Simulation summary

HSE06 predicts that a Rh_Cu center in 2H-copper aluminum dioxide (25% Rh doping) (remark: doubtful) has a net spin moment of the cell of 0.115 μB and a largest spin moment on one atom of 0.126 μB.

HSE06 gives Rb2SOF4 (Cmcm, orthorhombic) a calculated band gap of 6.5 eV.